First-principles data

Task: estimate the r2SCAN+rVV10 result for monoclinic NbMgC2O5 in C2/m, monoclinic.
Answer: unit cell volume 474.8 Å³ and number of formula units Z 4

Q: What does MACE-MPA-0 (machine-learned potential) give for cubic Ni2As (nickel arsenide) in Fm-3m, cubic?
A: The unit cell volume (12 atoms) is 165.0 Å³.

Q: What does DFT-r2SCAN give for tetragonal LiCoSi (lithium cobalt silicide) in P4/nmm, tetragonal?
A: The conventional cell volume (6 atoms) is 84.18 Å³ and the volume per atom is 14.03 Å³.

Q: What does DFT-r2SCAN give for monoclinic intermetallic Ga4In in C2/m, monoclinic?
A: The unit-cell volume is 211.5 Å³, the number of atoms in the cell is 10 and the volume per atom is 21.15 Å³.

Task: estimate the r2SCAN+rVV10 result for tetragonal Ca2Sr2SbAsO in I4mm, tetragonal.
Answer: volume of the conventional unit cell 362.5 Å³ and number of atoms in the cell 14

Task: estimate the r2SCAN+rVV10 result for CoSeBr in C2/m.
Answer: volume of the conventional unit cell 248.0 Å³ and number of atoms in the cell 12

Q: What does r2SCAN+U give for monoclinic Rb3SrCe2O6 (rubidium strontium cerium oxide) in C2/m, monoclinic?
A: The cell volume V is 451.4 Å³, the number of formula units Z is 2 and the volume per atom is 18.81 Å³.

Task: estimate the DFT-r2SCAN result for orthorhombic BaZnIn2Ge (barium zinc indium germanide) in Imm2, orthorhombic.
Answer: unit cell volume 261.1 Å³ and number of formula units Z 2

Task: estimate the PW91 result for Ni3Sn in Fm-3m.
Answer: cell volume 209.8 Å³ and number of atoms in the cell 16

Q: What does SevenNet-0 (machine-learned potential) give for RuVO3 in R3c (remark: not the ground state; doubtful: it relaxed to a cell whose proportions differ from the given one's by over 8%)?
A: The unit cell volume (hexagonal axes, Z = 6) is 320.7 Å³.

Task: estimate the PET-OMat-S (machine-learned potential) result for β1-AlCu3.
Answer: volume of the unit cell (16 atoms) 198.2 Å³ and volume per atom 12.39 Å³

Q: What does DFT-HSE06 give for hexagonal La3AgSnSe7 (lanthanum silver tin selenide) in P6_3, hexagonal?
A: The volume of the unit cell (24 atoms) is 644.4 Å³ and the volume per atom is 26.85 Å³.

Q: What does DFT-PBE give for rhombohedral GdYSb2 (gadolinium yttrium antimonide) in R-3m, rhombohedral?
A: The volume of the conventional unit cell (hexagonal axes) is 364.3 Å³ and the number of formula units Z is 3.

Q: What does PET-MAD-S 1.6+D3(BJ) (machine-learned potential) give for hexagonal AlBNSb in P-6m2, hexagonal?
A: The unit-cell volume is 73.22 Å³, the number of formula units Z is 1 and the volume per atom is 18.30 Å³.

Task: estimate the DFT (LDA) result for tetragonal Zr2Ti2BiSb (zirconium titanium bismuth antimonide) in I4mm, tetragonal.
Answer: unit cell volume 241.4 Å³ and number of atoms in the cell 12

Q: What does DFT-PBEsol give for orthorhombic Cs2TlSb (cesium thallium antimonide) in Imm2, orthorhombic?
A: The unit-cell volume (Z = 2) is 345.6 Å³.

Q: What does SevenNet-0 (machine-learned potential) give for tetragonal silver gallium selenide (AgGaSe2) in P4_2/m, tetragonal?
A: The unit cell volume is 281.6 Å³ and the number of atoms in the cell is 8.

Q: What does PET-OMAD-S (machine-learned potential) give for RhAgCu4 in P4/mmm?
A: The unit cell volume is 75.77 Å³ and the number of atoms in the cell is 6.

Task: estimate the DFT-r2SCAN result for orthorhombic Sr3Ni7N4 (strontium nickel nitride) in Immm, orthorhombic.
Answer: volume of the unit cell (Z = 2) 441.0 Å³

Task: estimate the PET-OMat-S (machine-learned potential) result for monoclinic intermetallic La4Pt in P2/m, monoclinic.
Answer: cell volume (5 atoms) 178.5 Å³

Task: estimate the EAM (force field) result for tetragonal intermetallic NiPtAg2Au4 in P4/mmm, tetragonal.
Answer: unit-cell volume (Z = 2) 257.3 Å³

Task: estimate the PET-OMat-S (machine-learned potential) result for hexagonal ScRuP (scandium ruthenium phosphide) in P-62m, hexagonal.
Answer: volume of the conventional unit cell 135.3 Å³ and number of formula units Z 3

Q: What does HISS give for hexagonal Zr2Se (zirconium selenide) in P6_3/mmc, hexagonal?
A: The volume of the unit cell (Z = 2) is 129.3 Å³.

Q: What does PET-OMat-S (machine-learned potential) give for Ba2OS in R-3m?
A: The conventional cell volume (hexagonal axes, Z = 3) is 328.4 Å³ and the volume per atom is 27.37 Å³.

Task: estimate the PET-OMAD-S (machine-learned potential) result for monoclinic Li2GeSe3 in Cc, monoclinic.
Answer: unit cell volume 556.9 Å³ and number of atoms in the cell 24

Task: estimate the DFT-PBEsol result for tetragonal LaBiAl2O6 (lanthanum bismuth aluminum oxide) in I-42m, tetragonal.
Answer: volume of the conventional unit cell 214.2 Å³ and number of atoms in the cell 20

Task: estimate the MACE-MPA-0 (machine-learned potential) result for Ba2Sc2O5 in C2/m.
Answer: volume of the conventional unit cell 309.0 Å³ and number of atoms in the cell 18

Q: What does WC give for B2 RuSc?
A: The unit-cell volume is 31.88 Å³, the number of atoms in the cell is 2 and the volume per atom is 15.94 Å³.

Task: estimate the PET-OMAD-S (machine-learned potential) result for Li2HgGeS3Se in Cm.
Answer: volume of the conventional unit cell 345.5 Å³, number of formula units Z 2 and volume per atom 21.59 Å³

Q: What does DFT-PBEsol give for orthorhombic AgAsSe in Pnma, orthorhombic?
A: The unit-cell volume (12 atoms) is 298.8 Å³.

Task: estimate the TPSS result for TiTa in P4/mmm.
Answer: unit cell volume 35.10 Å³ and number of formula units Z 1

Task: estimate the DFT-PBE result for tetragonal intermetallic In5Sn7 in I4mm, tetragonal.
Answer: volume of the conventional unit cell 744.7 Å³, number of atoms in the cell 24 and volume per atom 31.03 Å³